Simulation summary

Task: estimate the SCAN+rVV10 result for NbVAu8 in Cmmm (remark: another spin order may be lower).
Answer: magnetic moment 1.04 μB per formula unit

Task: estimate the r2SCAN+rVV10 result for LiGaCl4 (lithium tetrachlorogallate) in #82.
Answer: total magnetic moment 0.00 μB/formula unit

Task: estimate the r2SCAN+rVV10 result for Sr2ZnO2Cl2 in #139.
Answer: net magnetic moment per f.u. 0.00 Bohr magnetons

Q: What does AM05 give for Cs2Ag2CrTe4 in #12 (remark: another spin order may be lower)?
A: The total magnetic moment per formula unit is 2.77 μB.

Q: What does DFT (r2SCAN) give for RbK3ZnO3 in P1?
A: The magnetic moment is 0.00 μB/formula unit.

Q: What does r2SCANh give for ScAlN2 in #166?
A: The total magnetic moment is 0.00 μB/formula unit.

Task: estimate the TM result for Y2RuFeZn in Imm2 (remark: another spin order may be lower).
Answer: magnetic moment per formula unit 1.96 μB

Task: estimate the DFT-PBEsol result for Ni2AgCu2 in I4mm (remark: another spin order may be lower).
Answer: total magnetization 0.73 μB per formula unit

Q: What does r2SCAN0 give for NaLi3Cl4 in #221?
A: The net moment is 0.00 μB/formula unit.

Task: estimate the DFT (r2SCAN) result for Ag2PdAl in P21.
Answer: magnetic moment 0.00 μB per formula unit

Q: What does DFT (r2SCAN) give for ZnPtV2O8 in #51?
A: The total spin moment per formula unit is 0.00 μB.

Task: estimate the r2SCAN+rVV10 result for Zr7N8 in #12.
Answer: total spin moment 0.00 μB per formula unit

Task: estimate the r2SCAN+U+rVV10 result for LiMg2FeO4 in #31.
Answer: net magnetic moment 0.00 μB per formula unit

Task: estimate the DFT (r2SCAN) result for TiMnPt2 in I4/mmm.
Answer: total magnetic moment per formula unit 0.00 μB

Q: What does r2SCANh give for BeZnP4 in C2221?
A: The total magnetic moment is 0.00 μB/formula unit.

Task: estimate the optPBE-vdW result for Y2FeCo3 in P63/mmc.
Answer: net moment 4.08 μB/formula unit

Task: estimate the DFT-PBEsol result for Fe3NiP in #221 (remark: another spin order may be lower).
Answer: total spin moment 7.32 μB/formula unit

Q: What does DFT (r2SCAN) give for Li2ZnF4 in Imma?
A: The net magnetic moment is 0.00 μB per formula unit.

Q: What does DFT-PBE give for ramsdellite manganese dioxide in #62 (remark: not the ground state)?
A: The magnetic moment is 3.0 μB per formula unit.

Task: estimate the DFT (r2SCAN) result for Th2SnO5 in #164.
Answer: magnetic moment 0.00 μB/formula unit

Q: What does DFT (r2SCAN) give for Gd2UHfN4 in R3m (remark: the magnetic order is undecided)?
A: The magnetic moment is 0.00 μB/formula unit.

Q: What does DFT-PBEsol give for VNbO4 in #14 (remark: other calculations of this phase find no net moment)?
A: The magnetic moment is 1.99 μB per formula unit.

Task: estimate the r2SCAN+rVV10 result for Yb8Si11 in #44.
Answer: magnetic moment 0.00 μB/formula unit

Task: estimate the r2SCAN+rVV10 result for BaYAgTe3 in Cmcm.
Answer: total magnetization 0.00 μB per formula unit